Computed values

| Crystal | Symmetry | Method | Result |
|---|---|---|---|
| rhombohedral Bi2ScAlO6 | R3 | PBEsol | unit cell volume (hexagonal axes, 30 atoms) 366.9 Å³ |
| rhombohedral AuHf2(PO4)3 | R-3c | r2SCAN | conventional cell volume (hexagonal axes) 1543 Å³; number of atoms in the cell 108; volume per atom 14.29 Å³ |
| tetragonal Cd2TeSe | P4/mmm | PET-OMat-S (machine-learned potential) | cell volume 105.6 Å³; number of formula units Z 1 |
| GeS2 | Pnma | r2SCAN+rVV10 | unit cell volume (Z = 4) 276.6 Å³; volume per atom 23.05 Å³ |
| orthorhombic Ag2Cd | Immm | PET-OMat-S (machine-learned potential) | volume of the unit cell (Z = 2) 113.1 Å³ |
| Cr8O21 | P-1 | r2SCAN+U | unit cell volume 406.0 Å³; number of formula units Z 1; volume per atom 14.00 Å³ |
| cubic BaSrLiRuO6 | F-43m | LDA | conventional cell volume (Z = 4) 471.3 Å³ |
| SmZrF7 | P21/c | r2SCAN | unit cell volume 569.5 Å³; number of formula units Z 4 |
| Pd3S2 | R32 | PET-MAD-S 1.6 (machine-learned potential) | conventional cell volume (hexagonal axes, Z = 3) 260.6 Å³ |
| tetragonal AgInTe2 | P-4m2 | MACE-MPA-0 (machine-learned potential) | unit cell volume (4 atoms) 140.3 Å³ |
| rhombohedral CdHg3ZnS5 | R3m | HSE06 | unit cell volume (hexagonal axes) 739.1 Å³; number of formula units Z 3 |
| orthorhombic RbKCdSn | Amm2 | SCAN | cell volume V (16 atoms) 630.8 Å³ |
| orthorhombic AlSb | Pnnm | r2SCAN+rVV10 | volume of the unit cell 237.9 Å³; number of formula units Z 4 |
| tetragonal RbCaAs | P4/nmm | PET-OMat-S+D3(BJ) (machine-learned potential) | unit cell volume (6 atoms) 204.0 Å³ |
| γ-CuTi-type ZrAg | - | r2SCAN | conventional cell volume 80.03 Å³; number of atoms in the cell 4 |
| BaAg2VS4 | I222 | MACE-MPA-0 (machine-learned potential) | cell volume V (Z = 2) 391.7 Å³; volume per atom 24.48 Å³ |
| tetragonal Ir3PtCu2 | P4mm | PBEsol | volume of the unit cell 80.38 Å³; number of atoms in the cell 6 |
| As4O2S2TeSe | Cm | r2SCAN+D3(BJ) | cell volume V 418.6 Å³; number of atoms in the cell 20 |
| KNO2 | P21/c | r2SCAN | volume of the unit cell 281.6 Å³; number of formula units Z 4 |
| monoclinic BaCaLaNbO6 | Cm | SevenNet-l3i5+D3(BJ) (machine-learned potential) | cell volume 306.3 Å³; number of formula units Z 2 |
| monoclinic CaMgSi2Ge | Pm | r2SCAN+D3(BJ) | cell volume (Z = 2) 227.4 Å³ |
| ThOs2Si2 | I4/mmm | r2SCAN | unit cell volume 174.2 Å³; number of formula units Z 2; volume per atom 17.42 Å³ |
| HfCuGeAs | P4/nmm | r2SCAN | unit cell volume 130.8 Å³; number of formula units Z 2; volume per atom 16.35 Å³ |
| chalcopyrite AgGaS2 | - | r2SCAN+D3 | unit cell volume 338.6 Å³; number of formula units Z 4 |
| rock-salt NbN | - | PBEsol | unit cell volume (Z = 4) 83.55 Å³ |
| tetragonal Ag5PO4 | I-4 | r2SCAN+rVV10 | volume of the unit cell 278.4 Å³; number of formula units Z 2; volume per atom 13.92 Å³ |
| nickeline (NiAs) | - | PW91 | unit cell volume 59.04 Å³; number of formula units Z 2; volume per atom 14.76 Å³ |
| rhombohedral Cd4Te3Se | R3m | PET-OMat-S (machine-learned potential) | cell volume V (hexagonal axes, 24 atoms) 669.9 Å³ |
| cubic NiPd6In | Fm-3m | r2SCAN | volume of the conventional unit cell 483.2 Å³; number of formula units Z 4 |
| tetragonal WO3 | P4/nmm | PET-OMAD-S (machine-learned potential) | volume of the unit cell (Z = 2) 111.3 Å³ |
| perovskite MgCNi3 | - | PBE | cell volume 55.70 Å³; number of atoms in the cell 5; volume per atom 11.14 Å³ |
| rhombohedral InSbSe2Te | R3m | PBE+D3(BJ) | unit cell volume (hexagonal axes) 411.1 Å³; number of formula units Z 3 |